With r²SCAN, we obtain for LaAl(BO3)2 (space group R-3) a Fröhlich α (holes) of 7.31 and an effective LO phonon energy ħω_LO of 57 meV. With r²SCAN, we obtain for LiSbS2 (space group C2/c) a Fröhlich α (holes) of 1.03, a polaron binding energy for holes of 31 meV, a h⁺ polaron eff. mass of 0.29 m_0 and an effective LO phonon energy ħω_LO of 29 meV. With r2SCAN+rVV10 and r2SCAN, we obtain for delta-GaSe (space group P63mc) a Fröhlich α (holes) of 0.534, a polaron binding energy for holes of 17 meV, a h⁺ polaron eff. mass of 0.39 m_0 and an effective LO phonon energy ħω_LO of 31 meV. Calculations on Na2PdF4 (space group P21/c) with r²SCAN yield a Fröhlich α (holes) of 10.5 and an effective LO phonon energy ħω_LO of 34 meV. Calculations on Ga2AlTe3 (space group C2/m) with r2SCAN+rVV10 and r2SCAN yield a Fröhlich α (holes) of 0.396, a polaron binding energy for holes of 11 meV, a h⁺ polaron eff. mass of 0.43 m_0 and an effective LO phonon energy ħω_LO of 26 meV. Calculations on K3ReO2(CN)4 (space group P-1) with r²SCAN yield a Fröhlich α (holes) of 19.3 and an effective LO phonon energy ħω_LO of 28 meV.